First-principles data

According to r²SCAN+rVV10, monoclinic Ba₈BiP₄ (C2/m) has a Poisson ratio of 0.35, a density of 3.80 g/cm³ and a hydrostatic bulk modulus of 17.1 GPa.